With r2SCAN+rVV10, we obtain for SrCa4O5 in C2/m a volumetric mass density of 3.80 g/cm³, an energy above the convex hull of competing phases of 20 meV atom⁻¹ and an atomization energy per atom of 5.72 eV per atom.
Calculations on galena (lead sulfide) (-0.5% uniaxial strain along [110]) with HSE06 yield a volumetric mass density of 7.490 g/cm³, a mean nearest-neighbour distance of 2.981 Å, a minimum first-shell distance around S of 2.981 Å, a longest S–neighbour distance in the first coordination sphere of 2.985 Å and an average transverse strain of 0.152 %. Experiment gives unstrained PbS (Fm-3m) a density of 7.596 g/cm³ (300 K).
With r2SCAN+rVV10, we obtain for amorphous Ge84Al16 oxide (remark: a learned potential made the glass) a gravimetric density of 3.645 g/cm³, an E-modulus of 52.6 GPa, an average cation coordination of 4.13, an average bond length of 1.756 Å and a per-atom formation energy of -1.90 eV per atom.
Calculations on Mg2Pd2H in Cmce with r2SCAN yield a volumetric mass density of 6.53 g/cm³, an energy above the convex hull of competing phases of 21 meV atom⁻¹, an atomization energy per atom of 3.34 eV per atom and a DOS(E_F) of 0.26 per eV per atom.
Calculations on CuCo2Ni in I-4m2 with PBEsol yield a volumetric mass density of 9.396 g/cm³, a mean nearest-neighbour distance of 2.460 Å, a cell length a of 3.508 Å, a lattice constant c of 6.897 Å and a mean Cu-site bond distance (CN = 12) of 2.467 Å.
Calculations on ScAlZrSe5 in P-1 with r2SCAN+rVV10 yield a volumetric mass density of 4.50 g/cm³, an energy above the convex hull of competing phases of 76 meV atom⁻¹ and an atomization energy per atom of 4.88 eV per atom.
With r2SCAN, we obtain for WRh2Zn in P4/mmm a volumetric mass density of 13.50 g/cm³, an energy above the convex hull of competing phases of 4 meV atom⁻¹, an atomization energy per atom of 5.43 eV per atom and a DOS(E_F) of 0.49 per eV per atom.
With PBEsol, we obtain for AuAlSe2 in I-42d a volumetric mass density of 6.648 g/cm³, a mean nearest-neighbour distance of 2.455 Å, a cell length a of 5.833 Å, a lattice constant c of 11.21 Å and a mean Au-site bond distance (CN = 4) of 2.579 Å.
With r2SCAN+U, we obtain for Li11Mn12(BO3)12 in P1 a volumetric mass density of 3.32 g/cm³ and an energy above the convex hull of competing phases of 18 meV atom⁻¹.
Calculations on glassy 82.2SiO2-11.1Li2O-6.7CaO (mol%) with r2SCAN+rVV10 (remark: a learned potential made the glass) yield a gravimetric density of 2.309 g/cm³, an E-modulus of 62.1 GPa, an average cation coordination of 4.01, an average bond length of 1.752 Å and a per-atom formation energy of -2.92 eV per atom.
Calculations on HfV3In2C2 in P3m1 with r2SCAN yield a volumetric mass density of 8.42 g/cm³.
Calculations on MgZr2Zn in P4mm with r2SCAN yield a volumetric mass density of 5.51 g/cm³.
With r2SCAN, we obtain for Co3RhSi8 in Pm-3m a volumetric mass density of 5.339 g/cm³, a mean nearest-neighbour distance of 2.319 Å, a cell length a of 5.393 Å, a mean nearest-neighbour (NN) distance of cobalt for a coordination number of 8 of 2.310 Å and a mean nearest-neighbour (NN) distance of rhodium for a coordination number of 8 of 2.414 Å.
With r2SCAN+rVV10, we obtain for Ag2Pt3IrSe8 in R-3m a volumetric mass density of 8.88 g/cm³, an energy above the convex hull of competing phases of 31 meV atom⁻¹, an atomization energy per atom of 4.19 eV per atom and a DOS(E_F) of 0.36 per eV per atom.
With r2SCAN, we obtain for In5Te in Cm a volumetric mass density of 6.65 g/cm³, an atomization energy per atom of 2.47 eV per atom and a DOS(E_F) of 0.41 per eV per atom.
Calculations on Au2SnMoS6 in P1 with r2SCAN+rVV10 yield a volumetric mass density of 5.78 g/cm³, an energy above the convex hull of competing phases of 55 meV atom⁻¹ and an atomization energy per atom of 3.99 eV per atom.
Calculations on alpha-nickel molybdate in C2/m with r2SCAN yield a volumetric mass density of 4.99 g/cm³, an energy above the convex hull of competing phases of -69 meV atom⁻¹ and an atomization energy per atom of 5.45 eV per atom.
With r2SCAN, we obtain for non-crystalline Zr55Mo21Hf12Ir12 (remark: a learned potential made the glass) a gravimetric density of 9.353 g/cm³, an average CN of 12.5, an average bond length of 3.083 Å and a per-atom formation energy of -0.133 eV per atom.
With r2SCAN, we obtain for Cu2InAlSe3S in P1 a volumetric mass density of 5.04 g/cm³, an energy above the convex hull of competing phases of 24 meV atom⁻¹ and an atomization energy per atom of 3.73 eV per atom.
Calculations on LiScMo3O8 in P63mc with r2SCAN+U yield a volumetric mass density of 5.38 g/cm³ and an energy above the convex hull of competing phases of 87 meV atom⁻¹. In the lab, LiScMo3O8 (P3m1) shows a density of 5.51 g/cm³ (powder).
Calculations on SrV4O9 in P4/n with r2SCAN+U yield a volumetric mass density of 3.89 g/cm³ and an energy above the convex hull of competing phases of 17 meV atom⁻¹.
With r2SCAN, we obtain for ZrMoN2 in P4/mmm a volumetric mass density of 7.94 g/cm³, an energy above the convex hull of competing phases of 222 meV atom⁻¹, an atomization energy per atom of 6.29 eV per atom and a DOS(E_F) of 0.34 per eV per atom.
Calculations on Mn2Pd3Ni5 in P4/mmm with PBEsol yield a volumetric mass density of 9.833 g/cm³, a mean nearest-neighbour distance of 2.508 Å, a cell length a of 2.689 Å, a lattice constant c of 16.87 Å and a mean Pd-site bond distance (CN = 12) of 2.630 Å.
Calculations on Au6CuPdIn2 in P3m1 (2 + 2 superlattice) with r2SCAN yield a volumetric mass density of 13.43 g/cm³, a mean nearest-neighbour distance of 2.687 Å, a cell length a of 4.496 Å, a lattice constant c of 22.34 Å, a mean nearest-neighbour (NN) distance of copper for a coordination number of 11 of 2.931 Å and a mean nearest-neighbour (NN) distance of palladium for a coordination number of 11 of 2.978 Å.
With r2SCAN, we obtain for LaIn5 in Immm a volumetric mass density of 7.38 g/cm³, an energy above the convex hull of competing phases of 18 meV atom⁻¹, an atomization energy per atom of 3.04 eV per atom and a DOS(E_F) of 0.44 per eV per atom.
With r2SCAN, we obtain for Fe5GaAl2 in I4/mmm a volumetric mass density of 6.67 g/cm³.
Calculations on RhNiP in F-43m with r2SCAN yield a volumetric mass density of 8.278 g/cm³, a mean nearest-neighbour distance of 2.324 Å, a cell length a of 5.366 Å and a mean Rh-site bond distance (CN = 4) of 2.324 Å.
Calculations on Cs3RbPb5Po(CO3)4F4 in R3m with r2SCAN yield a volumetric mass density of 5.87 g/cm³, an energy above the convex hull of competing phases of 18 meV atom⁻¹ and an atomization energy per atom of 4.69 eV per atom.
Calculations on glassy 90.5Ta2O5-9.5WO3 (mol%) with r2SCAN+rVV10 (remark: a learned potential made the glass) yield a gravimetric density of 7.546 g/cm³, an E-modulus of 98.853 GPa, an average cation coordination of 5.684, an average bond length of 1.953 Å and a per-atom formation energy of -2.987 eV per atom.
With r2SCAN+rVV10, we obtain for Fe2ZrS7 in Pmn21 a volumetric mass density of 4.28 g/cm³, an energy above the convex hull of competing phases of 69 meV atom⁻¹ and an atomization energy per atom of 4.58 eV per atom.
With r2SCAN, we obtain for β-Li2SO4 in P21/c a volumetric mass density of 2.24 g/cm³, an energy above the convex hull of competing phases of -142 meV atom⁻¹ and an atomization energy per atom of 4.54 eV per atom. Measurements on it find a density of 2.21 g/cm³ (α, monoclinic).
With r2SCAN, we obtain for GeO2 in I4/m a volumetric mass density of 5.077 g/cm³, a mean nearest-neighbour distance of 1.878 Å, a cell length a of 9.764 Å, a lattice constant c of 2.871 Å and a mean Ge-site bond distance (CN = 6) of 1.901 Å. Experiment gives GeO2 (phase not stated) a density of 4.228 g/cm³ (298 K).